DFT results

Selenium at the arsenic position (site 2 of 2) in orthorhombic In8P5As2Sb in Amm2, No. 38 (25% Se) was studied in optB88-vdW, where its computed energy gap between occupied and unoccupied states equals 0.000 eV.
Within PBEsol, a neutral fluorine vacancy defect in tetragonal BaAlSiF in P4/nmm, No. 129 (32-atom cell) is found to have a computed energy gap between occupied and unoccupied states of 0.000 eV.
Within HSE06, iron at the tin position in ilmenite-type calcium metastannate (1 in 8) is found to have a computed energy gap between occupied and unoccupied states of 0.000 eV, a total spin moment per cell of 4 μ_B and a largest atomic spin magnetic moment of 3.759 μ_B.
Within vdW-DF-cx, ruthenium at the germanium position in rhombohedral GST-124 in R3m, No. 160 (1 in 4) is found to have a computed energy gap between occupied and unoccupied states of 0.000 eV.